Calculations on trigonal ZnCdBe₂Se₄ (P3m1) with MACE-MPA-0 (machine-learned potential) yield a cell volume of 175.6 Å³ and a number of formula units Z of 1.

Calculations on tetragonal W₂K₃OBr₁₀ (I4/mmm) with PBEsol yield a unit cell volume (Z = 2) of 962.0 Å³.

Calculations on Hf4ZnSn (C2/m) with revPBE yield a unit cell volume (Z = 2) of 256.3 Å³ and a volume per atom of 21.36 Å³.

Calculations on ScRuPtSn (I-4m2) with r²SCAN yield a unit-cell volume (Z = 2) of 134.1 Å³.

Calculations on tetragonal PdNiCo₄Sc₆ (I4/mmm) with HSE06 yield a volume of the unit cell (Z = 2) of 398.4 Å³ and a volume per atom of 16.60 Å³.

Calculations on rhombohedral Sr₂NI (R3̄m) with PBE yield a unit cell volume (hexagonal axes) of 330.4 Å³, a number of formula units Z of 3 and a volume per atom of 27.53 Å³.

With r²SCAN, we obtain for tetragonal AgTaZr (P4/nmm) a cell volume V (Z = 2) of 115.1 Å³.

Calculations on alpha-AgGaO2 (R-3m) with LDA yield a unit cell volume (hexagonal axes, 12 atoms) of 139.4 Å³.